Q: What does LC-ωPBE give for C₇H₉NO₆S [P1̄, no. 2] (P = 0.5 GPa)?
A: The theoretical smallest direct gap is 9.478 eV.